We ran r2SCAN meta-GGA on Co1 Nb1 Ni1 Pt1 [#47] (remark: The state that began with all its spins parallel has lost its moments, and lies 31 meV per spin above this order in r2SCAN, which is far less than parallel spins do in the model. So its spins don't follow the model, and none of these values can be relied on) and found that its Weiss temperature θ<sub>W</sub> is -477 K.

We ran r2SCAN meta-GGA on Heusler InCu₂Er and found that its n(In 5p) per atom summed over filled states is 2.7 and its E<sub>F</sub>-referenced center of mass of the occupied In 5p partial DOS is -2.69 eV.

We ran r2SCAN meta-GGA on Si [C2/m] and found that its formation energy from the elements is 0.10 eV atom⁻¹.

We ran r2SCAN meta-GGA on Pt4 Sc3 Si4 [#71] and found that its L* value is 75, its CIELAB a* is 1, its CIE b* is 6 and its chroma (C*<sub>ab</sub>) is 6.

When a vacancy on the antimony sublattice (V<sub>Sb</sub>) in S3 Sb1 Y1 [#11] is calculated with r2SCAN+rVV10 with HSE06 band edges, the no-phonon line energy for hole trapping by the defect in charge state 0 is 1.01 eV, the reorganization energy for hole capture by the q = 0 defect is 0.80 eV, the average vibrational quantum for hole capture by a center of charge 0 is 13 meV, the lower limit of the Huang-Rhys parameter for hole capture at q = 0 is 62.2 and the classical hole capture barrier (q = 0) is 0.01 eV.

We ran r2SCAN meta-GGA on PdInTaO6 [P42nm] (at 600 K) and found that its κ<sub>lat</sub> (a axis) is 7.2 W m-1 K-1, its phonon thermal conductivity along b is 7.2 W m-1 K-1 and its κ<sub>L</sub> along c is 7.6 W m-1 K-1.

When Cu1 O16 S2 Sb6(010) surface [#2] (terminated by 2 O over Sb) is calculated with r2SCAN+rVV10, the surface formation energy is 0.53 J/m2.

We ran r2SCAN meta-GGA on the (10-11) surface of Mg2Co3Si [P63/mmc] and found that its work function φ is 3.72 eV.

We ran r2SCAN+rVV10 with HSE06 band edges on the TmAu(111) [Pm-3m]/TeO<sub>2</sub>(101) [P4<sub>1</sub>2<sub>1</sub>2] contact (remark: this method failed a lab check: a barrier's change between two metals on one substrate; 4f levels left out) and found that its E<sub>c</sub> − E<sub>F</sub> at the interface is 0.63 eV and its E<sub>F</sub> − E<sub>v</sub> at the interface is 3.50 eV.

When Ga1 O6 Sc3 [#164] is calculated with HSE06 hybrid DFT, the mean atomic volume is 11.9 Å3/atom.

When I4/mcm Mo5Si3(101) on P21/c MoO2(10-1) is calculated with r2SCAN+rVV10, the interfacial work of separation is 2.87 J/m2, the shortest film–substrate distance is 1.78 Å and the contact potential is -0.544 eV.

When Cr1 Mo2 N5 W2 [#187] (P3m1 order with 18% unlike pairs) is calculated with RPA@r2SCAN, the E − E(P3m1 order, 9% unlike pairs) is 18.52 meV atom⁻¹.

When 1T-NbS2 [P-3m1] is calculated with r2SCAN+rVV10, from the Fermi surface, the ⟨ω<sub>p</sub>⟩ is 4.50 eV.

We ran r2SCAN+rVV10 on LaAsTe(101) [Pnma] on top of SiS<sub>2</sub>(010) [Ibam] and found that its interfacial work of separation is 0.250 J/m2, its shortest film–substrate distance is 3.16 Å and its interface dipole is 0.323 eV.

We ran DFT-LDA on a neutral vacancy on the hydrogen sublattice (V<sub>H</sub>) (site 4 of 4) in H4 N2 Te1 Zn1 [#4] (32-atom cell, from the pure elements) (remark: doubtful: it includes the strain energy of another functional's geometry) and found that its E<sub>form</sub> is 2.26 eV.

When Aurivillius-phase Bi<sub>2</sub>W<sub>2</sub>O<sub>9</sub> [#60] is calculated with r2SCAN meta-GGA, the average Bi vibrational frequency ω<sub>av</sub> is 102 cm^-1, the average W vibrational frequency ω<sub>av</sub> is 203 cm^-1 and the average O vibrational frequency ω<sub>av</sub> is 439 cm^-1.